First-principles data

When a neutral Sc vacancy in GaInN3Sc in C2/m (24-site supercell) is calculated with DFT (r2SCAN), the mean outward relaxation of the nearest neighbours around the defect is 0.106 Å and the greatest distance moved by any host atom is 0.146 Å.
We ran DFT (r2SCAN) on a neutral In vacancy (site 1 of 5) in AlIn5NP5 in Cm (24-site supercell) and found that its mean outward relaxation of the nearest neighbours around the defect is 0.151 Å and its greatest distance moved by any host atom is 0.482 Å.
We ran DFT (r2SCAN) on a neutral Ge vacancy in Al6CoGe2 in P31m (27-site supercell) and found that its mean outward relaxation of the nearest neighbours around the defect is -0.098 Å and its greatest distance moved by any host atom is 0.175 Å.
When a neutral O vacancy (site 4 of 4) in CNaNpO5 in Pmn21 (32-site supercell) is calculated with DFT (PBEsol), the mean outward relaxation of the nearest neighbours around the defect is -0.121 Å and the greatest distance moved by any host atom is 0.123 Å.
We ran DFT (r2SCAN) on a neutral Al vacancy (next to 1 Ag, 2 Al, 3 Cu and 6 Ti) in AgAl4Cu3Ti4 in Amm2 (36-site supercell) and found that its mean outward relaxation of the nearest neighbours around the defect is -0.038 Å and its greatest distance moved by any host atom is 0.133 Å.
We ran DFT (r2SCAN) on a neutral Na vacancy (site 2 of 3) in F3MoNa3O3 in R3 (30-site supercell) and found that its mean outward relaxation of the nearest neighbours around the defect is 0.128 Å and its greatest distance moved by any host atom is 0.202 Å.
When a neutral Br vacancy in elpasolite Br6Cs2InNa (30-site supercell) is calculated with DFT (r2SCAN), the mean outward relaxation of the nearest neighbours around the defect is 0.111 Å and the greatest distance moved by any host atom is 0.191 Å.
When a neutral O vacancy (site 3 of 5) in Fe9O10 in P-1 (38-site supercell) is calculated with DFT (r2SCAN) (remark: not the ground state), the mean outward relaxation of the nearest neighbours around the defect is -0.249 Å and the greatest distance moved by any host atom is 0.409 Å.
When a neutral Li-on-Co antisite in CoH6LiNa2 in P-3m1 (60-site supercell) is calculated with hybrid DFT (HSE06), the mean outward relaxation of the nearest neighbours around the defect is 0.205 Å and the greatest distance moved by any host atom is 0.214 Å.
We ran r2SCAN+rVV10 on a neutral Mo vacancy (site 3 of 4) in Mo4SSe2Te5 in Cm (24-site supercell) and found that its mean outward relaxation of the nearest neighbours around the defect is 0.019 Å and its greatest distance moved by any host atom is 0.469 Å.
When a neutral Zn vacancy (site 1 of 2) in CaZnGe in P-6m2 (36-atom cell) is calculated with DFT (r2SCAN), the mean outward relaxation of the nearest neighbours around the defect is -0.043 Å and the greatest distance moved by any host atom is 0.101 Å.
We ran DFT (r2SCAN) on a neutral Pt-on-Au antisite in AuPt2Sc3 in P4/mmm (24-site supercell) and found that its mean outward relaxation of the nearest neighbours around the defect is -0.042 Å and its greatest distance moved by any host atom is 0.043 Å.
When a neutral Co vacancy (site 2 of 3) in Co7RuSi8 in R3 (32-site supercell) is calculated with DFT (r2SCAN), the mean outward relaxation of the nearest neighbours around the defect is -0.033 Å and the greatest distance moved by any host atom is 0.097 Å.